Simulation summary

We ran DFT-HSE06 on monoclinic Nb2Mn4O9 (Cc, No. 9) and found that its max. abs. magnetic moment per Mn atom (within atomic spheres) is 4.19 μ_B. Experimentally, Nb2Mn4O9 (P-3c1) has an ordered moment of 5 μB (for Mn, approximate, neutron diffraction).
When orthorhombic Cr2YSrO8 (F222, No. 22) is calculated with DFT-HSE06, the max. abs. magnetic moment per Cr atom (within atomic spheres) is 0.77 μ_B.
We ran DFT-HSE06 on tetragonal PuCuBa2O6 (I4/m, No. 87) and found that its max. abs. magnetic moment per Cu atom (within atomic spheres) is 0.72 μ_B and its max. abs. magnetic moment per Pu atom (within atomic spheres) is 0.14 μ_B.
When monoclinic Mn3Pb2O8 (C2/m, No. 12) is calculated with DFT-HSE06, the max. abs. magnetic moment per Mn atom (within atomic spheres) is 2.64 μ_B.
When trigonal RePaMnO6 (P-31c, No. 163) is calculated with DFT-HSE06, the max. abs. magnetic moment per Mn atom (within atomic spheres) is 4.25 μ_B and the max. abs. magnetic moment per Re atom (within atomic spheres) is 0.82 μ_B.
We ran DFT-HSE06 on monoclinic AcFe2RhO8 (P2/m, No. 10) and found that its max. abs. magnetic moment per Fe atom (within atomic spheres) is 3.73 μ_B, its max. abs. magnetic moment per Rh atom (within atomic spheres) is 0.53 μ_B and its max. abs. magnetic moment per O atom (within atomic spheres) is 0.28 μ_B.
We ran DFT-HSE06 on triclinic VY2CaO6 (P1, No. 1) and found that its max. abs. magnetic moment per V atom (within atomic spheres) is 0.78 μ_B.
When orthorhombic Nb2SnF11 (Ibam, No. 72) is calculated with DFT-HSE06, the max. abs. magnetic moment per Nb atom (within atomic spheres) is 0.24 μ_B.
We ran DFT-HSE06 on orthorhombic ZnCaKF6 (Imma, No. 74) and found that its max. abs. magnetic moment per Zn atom (within atomic spheres) is 0.30 μ_B and its max. abs. magnetic moment per F atom (within atomic spheres) is 0.17 μ_B.
We ran DFT-HSE06 on orthorhombic Al2FeTeO8 (Cmmm, No. 65) and found that its max. abs. magnetic moment per Fe atom (within atomic spheres) is 1.76 μ_B.
When Cs2AgF4 (I4/mmm) is calculated with DFT-HSE06, the max. abs. magnetic moment per Ag atom (within atomic spheres) is 0.62 μ_B and the max. abs. magnetic moment per F atom (within atomic spheres) is 0.12 μ_B.
We ran DFT-HSE06 on Rb2TlNi3F12 (R-3m) and found that its max. abs. magnetic moment per Ni atom (within atomic spheres) is 1.52 μ_B.
We ran DFT-HSE06 on monoclinic Mo2Ca3O7 (Cc, No. 9) and found that its max. abs. magnetic moment per Mo atom (within atomic spheres) is 1.00 μ_B.
We ran DFT-HSE06 on monoclinic Fe2TmO4 (C2/m, No. 12) (remark: 4f moments left out) and found that its max. abs. magnetic moment per Fe atom (within atomic spheres) is 3.88 μ_B and its max. abs. magnetic moment per O atom (within atomic spheres) is 0.21 μ_B.
When SrAgFe2Cl8 (C2/m) is calculated with DFT-HSE06, the max. abs. magnetic moment per Fe atom (within atomic spheres) is 3.92 μ_B and the max. abs. magnetic moment per Cl atom (within atomic spheres) is 0.17 μ_B.
We ran DFT-HSE06 on trigonal Nb2InBa3O9 (P-3m1, No. 164) and found that its max. abs. magnetic moment per Nb atom (within atomic spheres) is 0.23 μ_B.